| Formula | Space group | Case | Theory | Remark | Result | lab value |
|---|---|---|---|---|---|---|
| ordered Ta0.5Nb0.5Si2 | C2/m | - | DFT (r2SCAN) | - | (ρλ)_max (worst transport axis) 16.4 ×10⁻¹⁶ Ω m² | - |
| Rb2PdSe2 | Immm | (100) surface, 3.8 Å film | DFT (r2SCAN) | - | γ_surf 0.6 J m⁻² | - |
| Y2CBi | P63/mmc | - | DFT (r2SCAN) | - | R(450 nm) 48 %; R(550 nm) 52 %; R(633 nm) 51 %; R(650 nm) 51 % | - |
| HgSn2Bi2 | P4/mbm | - | r²SCAN+rVV10 | - | Vzz at the Sn nucleus 3.51 ×10²¹ V/m²; EFG asymmetry (Sn) 0.00; Vzz at the Bi nucleus -22.9 ×10²¹ V/m²; EFG asymmetry (Bi) 0.18; magnitude of the Bi quadrupole coupling constant 234 MHz; highest NQR transition frequency for Bi 38.8 MHz | - |
| CeIrMnO6 | P-31c | - | r²SCAN+U | - | magnetisation μ0M 0.21 T; spin polarisation at the Fermi level 99 % | - |
| BiF6V | R-3 | on the lattice of BiCrF6 | hybrid DFT (HSE06) | - | theoretical energy band gap 3.6 eV | - |
| SrMgF4 | Cmcm | - | DFT (r2SCAN) | - | elastic stiffness C11 163 GPa; elastic stiffness C12 19.1 GPa; elastic stiffness C13 60.3 GPa; elastic stiffness C22 72.6 GPa; elastic stiffness C23 24.9 GPa; elastic stiffness C33 131 GPa | - |
| InO4Sb | P21/c | O_i defect, in the growth that favours it most | r²SCAN with HSE06 band edges | further charges may be stable | formation energy E_f of the defect with charge +1 for a Fermi level at the top of the valence band 2.43 eV; formation energy E_f of the defect with charge 0 for a Fermi level at the top of the valence band 3.39 eV; formation energy E_f of the defect with charge -1 for a Fermi level at the top of the valence band 6.51 eV; formation energy E_f of the defect with charge -2 for a Fermi level at the top of the valence band 9.70 eV | - |
| F6GaNiTl | P312 | - | CHGNet 0.3.0 (machine-learned potential) | - | C44 6.62 GPa; polycrystalline Poisson's ratio ν (Hill average) 0.368; vL (polycrystal) 3.070 km s⁻¹; S-wave velocity of the polycrystalline material 1.403 km s⁻¹; θD from elastic constants 184.6 K | - |
| Ba3N8O6P6 | P-3 | O_i defect | r²SCAN with HSE06 band edges | - | emission bandwidth at 300 K for electron capture by a center of charge -1 0.77 eV | - |
| C4Ti3V | I4/mmm | - | DFT (r2SCAN) | - | mean atoms-in-molecules (AIM) basin volume for Ti 7.6 Å^3; mean atoms-in-molecules (AIM) basin volume for V 7.9 Å^3; mean atoms-in-molecules (AIM) basin volume for C 11.9 Å^3 | - |
| Br2MnO2Sn2 | C2/m | - | r²SCAN+U+rVV10 | - | CB effective mass mn* within the layers 0.31 mₑ; electron density-of-states effective mass 0.78 mₑ; effective density of states in the conduction band at 300 K 1.7e+19 cm^-3; E(next same-spin CB) − E(lowest CB) 0.26 eV; effective mass (holes) 1.5 mₑ; effective hole mass in the layer plane 1.4 mₑ | - |
| A7 P | R-3m | - | r²SCAN+D4 | - | ρ 3.30 g/cm3; E_hull (compound itself excluded from the hull) 57 meV atom⁻¹; density of states at the Fermi level 0.13 per eV per atom | P (phase not stated): density 1.82 g/cm³ (300 K) |
| half-Heusler BiRhZr | - | - | DFT (r2SCAN) | - | r2SCAN-BTE phonon thermal conductivity at 300 K, maximised over all directions 12.85 W m⁻¹ K⁻¹; relative increase in r²SCAN κ_lat at T = 300 K on removing phonon-isotope scattering 1.02 % | - |
| Co3PdSc4 | P4/mmm | - | DFT (r2SCAN) | - | position of the reflectivity dip 620 nm; reflectivity at the dip 42 % | - |
| IrScSn | P-62m | - | DFT (r2SCAN) | - | mean atomic volume 19 A^3/atom | - |
| PPtTb | P-6m2 | - | DFT (r2SCAN) | - | (ρλ)_max (worst transport axis) 19.5 ×10⁻¹⁶ Ω m² | - |
| PSSb2Sc4 | P2/m | neutral Sb_S defect, 32-atom cell, from the pure elements | DFT-PBEsol | - | energy of formation 2.4 eV | - |
| AgIn5Sc6 | Cmmm | - | DFT (r2SCAN) | - | 3d-projected local density of states at the Fermi level per eV per scandium atom 0.79; 4d-projected local density of states at the Fermi level per eV per silver atom 0.071; 5s-projected local density of states at the Fermi level per eV per indium atom 0.009; 5p-projected local density of states at the Fermi level per eV per indium atom 0.22 | - |
| NSbSe | P21/c | - | r²SCAN+rVV10 | - | elastic stiffness C11 9.2 GPa; elastic stiffness C12 0.8 GPa; elastic stiffness C13 2.9 GPa; elastic stiffness C22 14.4 GPa; elastic stiffness C23 13.7 GPa; elastic stiffness C33 28.2 GPa | - |
| coesite (O2Si) | - | +1% biaxial strain in the (010) plane | DFT (r2SCAN) | - | lowest q = 0 optical phonon frequency ν_opt (minus sign if imaginary) 74.33 1/cm; mean electronic dielectric constant ε∞ 2.527; long-wavelength index of refraction (isotropic average) 1.590 | unstrained O2Si (coesite, C2/c): refractive index 1.59 (mean of principal indices); unstrained O2Si (α-quartz, P3121): electronic permittivity 2.4 |
| NiO2 | R-3m | - | r²SCAN+U and r²SCAN+U+rVV10 | - | static relative permittivity 12 | - |
| Cu2MgS2Se2Si | C2 | N_S defect, 1 in 8 | DFT (LDA) | doubtful: it includes the strain energy of another functional's geometry | substitution energy E_sub 1.1 eV | - |
| Hf2N4TaZr | P2/m | - | hybrid DFT (HSE06) | - | N(E) within ~0.2 eV of EF 0.331 states/eV per atom | - |
| Bi2O8SbTa | P2/c | - | DFT (r2SCAN) | - | theoretical energy band gap 2.9 eV | - |
| CsDyS4Si | P212121 | - | r²SCAN+rVV10 | - | ratio of bulk modulus to shear modulus 1.88; speed of sound (longitudinal) 3.47 km s⁻¹; transverse speed of sound 1.94 km s⁻¹; average sound velocity 2.16 km s⁻¹; Debye temperature (ΘD) 216 K; κL,min 0.46 W m⁻¹ K⁻¹ | - |
| Sr2MnHfS5 | Cmc21 | at 300 K | DFT (r2SCAN) | - | v_median of heat carriers along the axis of largest κ 1.5 km s⁻¹; median relaxation time τ of the heat carriers in the direction of maximum thermal conductivity 5.3 ps | - |
| CsF5K2Mg | Immm | - | DFT (r2SCAN) | - | energy separation between the two highest valence bands 0.00 eV | - |
| Cs2NaTlI4 | P2/m | - | r²SCAN+rVV10 | - | energy above the convex hull 54 meV atom⁻¹; E_coh per atom 2.75 eV per atom; ρ 4.49 g/cm3; heat of formation with spin-orbit effects included -1.365 eV per atom | - |
| CaO4S | P6422 | - | DFT (r2SCAN) | - | square root of the c-axis mean-square displacement (MSD) of Ca at 298 K 0.087 Å; rms vibrational amplitude of calcium in a direction perpendicular to c at 298 K 0.095 Å; square root of the c-axis mean-square displacement (MSD) of S at 298 K 0.073 Å; rms vibrational amplitude of sulfur in a direction perpendicular to c at 298 K 0.094 Å; square root of the c-axis mean-square displacement (MSD) of O at 298 K 0.102 Å; rms vibrational amplitude of oxygen in a direction perpendicular to c at 298 K 0.121 Å | - |
| CuMgRhZn | Pmmm | - | hybrid DFT (HSE06) | - | theoretical energy band gap 0.0 eV | - |
| AlBiMg2O6 | R3 | - | DFT (r2SCAN) | - | elastic stiffness C11 316 GPa; elastic stiffness C12 115 GPa; elastic stiffness C13 98.0 GPa; elastic stiffness C33 294 GPa; elastic stiffness C44 97.9 GPa; elastic stiffness C14 6.3 GPa | - |